Simulation summary

r2SCAN run on Ca5Ni2As (I4/mcm) finished: bulk modulus = 41 GPa
PET-OMat-S (machine-learned potential) run on ZrTaGa4Al6 (I-42m) finished: bulk modulus = 87 GPa
r2SCAN run on Fe4PdAl5 (P4/mmm) finished: bulk modulus = 124 GPa
BEEF-vdW run on hexagonal tungsten carbide finished: bulk modulus = 382 GPa [lab value: bulk modulus = 384 GPa (WC type)]
r2SCAN run on CaAg2ZnIn (Imm2) finished: bulk modulus = 56 GPa
r2SCAN run on Ba2Ni4CuSi4 (C2/m) finished: bulk modulus = 74 GPa
r2SCAN+rVV10 run on antifluorite potassium selenide (Fm-3m) finished: bulk modulus = 19 GPa
PBEsol run on RuRhPt2Al4 (P4mm) finished: bulk modulus = 210 GPa
LAK run on ilmenite ferrous titanate finished: bulk modulus = 196 GPa [lab value: bulk modulus = 170 GPa (ilmenite, 298 K)]
r2SCAN run on Ba2YRhO6 (Fm-3m) finished: bulk modulus = 147 GPa
PET-OMat-S (machine-learned potential) run on InGa6Sb4As3 (R3m) finished: bulk modulus = 46 GPa
PET-OMat-S (machine-learned potential) run on HfMoCu (P4/nmm) finished: bulk modulus = 162 GPa
MACE-MPA-0 (machine-learned potential) run on Ba2NiCu (Amm2) (remark: doubtful: it relaxed to a cell whose proportions differ from the given one's by over 8%) finished: bulk modulus = 12 GPa
r2SCAN run on Ba2La3Sn4 (P2_1/c) finished: bulk modulus = 42 GPa
SevenNet-0 (machine-learned potential) run on MgLa2 (I4/mmm) (remark: doubtful: it relaxed to a cell whose proportions differ from the given one's by over 8%) finished: bulk modulus = 33 GPa
r2SCAN run on AgSn(SO4)2 (R-3) finished: bulk modulus = 45 GPa